r2SCAN with HSE06 band edges predicts that Li substituting for Mg in olivine Mg₂GeO₄ (4a (0, 0, 0)) (remark: further charges may be stable) has a FWHM at 300 K of the luminescence from electron capture by a centre of charge 0 of 0.72 eV.
r2SCAN with HSE06 band edges gives S substituting for F in La₃Mo₄O₁₆F (P1̄) (remark: further charges may be stable) a luminescence band width at 300 K for capture of a hole by the defect with charge -1 of 0.57 eV.
DD-RSH-CAM gives Hf substituting for Al in w-AlN (remark: further charges may be stable) a luminescence band width at 300 K for capture of a hole by the defect with charge 0 of 0.68 eV.
r2SCAN with HSE06 band edges predicts that a N-on-B antisite defect in Sr₂BN₂F (Pnma) has a FWHM at 300 K of the luminescence from electron capture by a centre of charge +1 of 0.88 eV.
r2SCAN+rVV10 with HSE06 band edges predicts that F substituting for S in ordered GeSe₀.₅S₀.₅ (P2₁/m) (remark: further charges may be stable) has a luminescence band width at 300 K for capture of a hole by the defect with charge -1 of 0.29 eV.
r2SCAN with HSE06 band edges gives Li on Mg's site in Ba3MgSb2O9 (P63/mmc) (remark: further charges may be stable) a FWHM at 300 K of the luminescence from electron capture by a centre of charge 0 of 0.65 eV.
r2SCAN with HSE06 band edges predicts that Cl on O's site in YVO4 (I41/amd) (remark: further charges may be stable) has a luminescence band width at 300 K for capture of a hole by the defect with charge 0 of 0.67 eV.
r2SCAN with HSE06 band edges gives N on O's site in Ba8Al10O5(BO3)12 (P-1) (site 2i at 0.2 0.85 0.33) (remark: further charges may be stable) a FWHM at 300 K of the luminescence from electron capture by a centre of charge 0 of 0.83 eV.
r2SCAN+rVV10 with HSE06 band edges gives a missing Na atom in C₂H₈NNaO₆P₂ (P1̄) (remark: further charges may be stable) a FWHM at 300 K of the luminescence from electron capture by a centre of charge 0 of 1.07 eV.
r2SCAN with HSE06 band edges gives a Si-on-Ge antisite defect in BaGeSi₃O₉ (P6̄c2) a FWHM at 300 K of the luminescence from electron capture by a centre of charge +1 of 0.81 eV.
r2SCAN with HSE06 band edges predicts that Nd on Sn's site in Al4SnO7 (Pmn21) (remark: further charges may be stable) has a luminescence band width at 300 K for capture of a hole by the defect with charge 0 of 0.73 eV.
r2SCAN with HSE06 band edges gives Al substituting for Ge in CaGe₄O₉ (C2) (Wyckoff 4c, x = 0.22, y = 0.29, z = 0.32) (remark: further charges may be stable) a FWHM at 300 K of the luminescence from electron capture by a centre of charge 0 of 0.72 eV.
r2SCAN+rVV10 with HSE06 band edges predicts that F substituting for Se in Rb₂AgAs₃Se₆ (P2₁/c) (atomic position 4e: 0.09, 0.24, 0.05) has a FWHM at 300 K of the luminescence from electron capture by a centre of charge 0 of 0.41 eV.
r2SCAN with HSE06 band edges predicts that F substituting for Se in AgZn₂GaSe₄ (I4̄2m) has a luminescence band width at 300 K for capture of a hole by the defect with charge -1 of 0.34 eV.
r2SCAN+rVV10 with HSE06 band edges gives vanadium substituting for Hf in HfSnS₃ (Pnma) a FWHM at 300 K of the luminescence from electron capture by a centre of charge 0 of 0.30 eV.
r2SCAN with HSE06 band edges gives Cl substituting for O in Li₅TaO₅ (C2/m) (Wyckoff 4i, at 0.16 0 0.82 in direct coordinates) (remark: further charges may be stable) a luminescence band width at 300 K for capture of a hole by the defect with charge 0 of 0.69 eV.
HSE06 hybrid DFT gives Ta substituting for Ti in orthorhombic BaTiO₃ (remark: further charges may be stable; By its imaginary polar vibration the perfect crystal would distort at 0 K, and these numbers are for the undistorted form) a luminescence band width at 300 K for capture of a hole by the defect with charge 0 of 0.64 eV.
r2SCAN with HSE06 band edges gives a missing Si atom in 21R-SiC (R3m) (3a (0, 0, 0.62)) a luminescence band width at 300 K for capture of a hole by the defect with charge +1 of 0.38 eV.
r2SCAN with HSE06 band edges predicts that Cl substituting for F in α-CaF₂ has a FWHM at 300 K of the luminescence from electron capture by a centre of charge +1 of 0.86 eV.
r2SCAN with HSE06 band edges predicts that F substituting for O in ZrW₂O₈ (P2₁3) (4a (0.48, 0.48, 0.48)) has a luminescence band width at 300 K for capture of a hole by the defect with charge 0 of 0.66 eV.
r2SCAN with HSE06 band edges predicts that C substituting for O in wolframite-type MgMoO₄ (P2/c) (Wyckoff position 4g (0.28, 0.39, 0.06)) (remark: further charges may be stable) has a luminescence band width at 300 K for capture of a hole by the defect with charge +3 of 0.66 eV.
r2SCAN with HSE06 band edges gives a missing C atom in B₂CS (I4̄2d) (remark: further charges may be stable) a luminescence band width at 300 K for capture of a hole by the defect with charge +1 of 0.40 eV.
r2SCAN with HSE06 band edges gives B vacancy in SrMgB2O5 (P21/c) (site 4e at 0.18 0.09 0.43) a luminescence band width at 300 K for capture of a hole by the defect with charge -2 of 0.89 eV.
r2SCAN with HSE06 band edges gives Cl substituting for O in AuAsO₄ (C2/c) (8f (0.02, 0.23, 0.07)) (remark: further charges may be stable) a luminescence band width at 300 K for capture of a hole by the defect with charge 0 of 0.57 eV.
r2SCAN with HSE06 band edges gives O vacancy in Zn4V2O9 (P21) (site 2a at 0.01 0.18 0.08) (remark: further charges may be stable) a luminescence band width at 300 K for capture of a hole by the defect with charge +1 of 0.63 eV.
DD-RSH-CAM predicts that N substituting for O in ZnInGaO₄ (R3m) (3a (0, 0, 0.1)) has a luminescence band width at 300 K for capture of a hole by the defect with charge -1 of 0.66 eV.
r2SCAN with HSE06 band edges predicts that Tl substituting for Pb in PbTi₃O₇ (P2₁/m) has a FWHM at 300 K of the luminescence from electron capture by a centre of charge 0 of 0.61 eV.
r2SCAN with HSE06 band edges gives a missing Sr atom in SrMg₃SiN₄ (I4₁/a) (remark: further charges may be stable) a FWHM at 300 K of the luminescence from electron capture by a centre of charge -1 of 0.50 eV.
r2SCAN with HSE06 band edges gives Ca vacancy in CaSeO4 (I41/a) (remark: further charges may be stable) a FWHM at 300 K of the luminescence from electron capture by a centre of charge -1 of 0.75 eV.
HSE06 hybrid DFT predicts that interstitial La in LaTaO4 (Cmc21) (remark: The perfect crystal gains by a distortion that a defect or a carrier set off in another calculation, so it is probably unstable at 0 K, and these numbers are for the undistorted form) has a luminescence band width at 300 K for capture of a hole by the defect with charge +2 of 0.64 eV.
r2SCAN with HSE06 band edges gives Co on Sn's site in MgSnN2 (Pna21) a luminescence band width at 300 K for capture of a hole by the defect with charge -1 of 0.38 eV.
r2SCAN with HSE06 band edges predicts that N on O's site in SmOF (R-3m) (remark: further charges may be stable) has a FWHM at 300 K of the luminescence from electron capture by a centre of charge 0 of 0.64 eV.